First-principles data

tetragonal SnO(001)/TiO₂(112) (I4₁/amd) heterojunction by r²SCAN+rVV10 with HSE06 band edges → valence-band offset (SnO minus TiO₂) 3.32 eV, conduction-band offset (SnO minus TiO₂) -0.03 eV
Na₃PaU₂Te₆ in #12 by r²SCAN+rVV10 → orbital-resolved DOS at E_F for Pa 6d (eV⁻¹ per Pa atom) 0.23, orbital-resolved DOS at E_F for Pa 5f (eV⁻¹ per Pa atom) 1.45, orbital-resolved DOS at E_F for U 6d (eV⁻¹ per U atom) 0.37, orbital-resolved DOS at E_F for U 5f (eV⁻¹ per U atom) 0.21, orbital-resolved DOS at E_F for Te 5s (eV⁻¹ per Te atom) 0.002, orbital-resolved DOS at E_F for Te 5p (eV⁻¹ per Te atom) 0.040
Ag2HgCl2Br2 in C2, +1.12% shear strain between [001] and [010] by DFT-PBEsol (remark: without LO-TO splitting) → ω_max(Γ) 222 cm^-1
CaPd₃ in #221 by DFT (r2SCAN) → orbital-resolved DOS at E_F for Ca 3d (eV⁻¹ per Ca atom) 0.12, orbital-resolved DOS at E_F for Pd 4d (eV⁻¹ per Pd atom) 0.80